DFT results

formula & space group & case & functional & result \\
\hline
intermetallic Fe$_2$Pd$_5$ & Immm, no. 71 & fixed Fe$_2$Co$_5$ cell & PBEsol+DMFT & highest long-lived on-site d-electron moment in the paramagnetic (PM) phase 2.209 μ_B; maximum short-time (τ = 0) d-shell moment 2.561 μ_B \\
intermetallic NiPtAu$_2$ & P2/m, no. 10 & - & PBEsol+DMFT & highest long-lived on-site d-electron moment in the paramagnetic (PM) phase 0.753 μ_B; maximum short-time (τ = 0) d-shell moment 1.043 μ_B \\
NiIr$_2$Se$_4$ (nickel iridium selenide) & C2/m, no. 12 & -2.4% uniaxial deformation along [001], cell otherwise fixed & PBEsol+DMFT & highest long-lived on-site d-electron moment in the paramagnetic (PM) phase 0.393 μ_B; maximum short-time (τ = 0) d-shell moment 1.038 μ_B; effective mass enhancement 1.592 \\
YRhAuIn & Pmmm & - & PBEsol+DMFT & highest long-lived on-site d-electron moment in the paramagnetic (PM) phase 0.060 μ_B; maximum short-time (τ = 0) d-shell moment 1.163 μ_B; effective mass enhancement 1.049 \\
Pd6NiBi & P4/mmm & +2% uniaxial strain along [001], other dimensions held & PBEsol+DMFT & highest long-lived on-site d-electron moment in the paramagnetic (PM) phase 0.821 μ_B; maximum short-time (τ = 0) d-shell moment 1.053 μ_B \\
MnBeZn2O4 & I-42m & - & PBEsol+DMFT & highest long-lived on-site d-electron moment in the paramagnetic (PM) phase 4.819 μ_B; maximum short-time (τ = 0) d-shell moment 4.837 μ_B \\
C15 NbCr2 & Fd-3m & Na substituting for Nb, 1 in 8 & PBEsol+DMFT & highest long-lived on-site d-electron moment in the paramagnetic (PM) phase 0.209 μ_B; maximum short-time (τ = 0) d-shell moment 2.018 μ_B \\
PdNi2InSb & P3m1 & +1% biaxial strain in the (0001) plane & PBEsol+DMFT & highest long-lived on-site d-electron moment in the paramagnetic (PM) phase 0.100 μ_B; maximum short-time (τ = 0) d-shell moment 0.986 μ_B; effective mass enhancement 1.299 \\